DFT results

Calculations on rhombohedral Bi2Te3 with vdW-DF-cx yield a unit cell volume (hexagonal axes, 15 atoms) of 513.6 Å³.
With hybrid DFT (HSE06), we obtain for the Sr-Pt-Cu compound Sr2PtCu [P63/mmc, no. 194] a unit cell volume (Z = 2) of 261.9 Å³.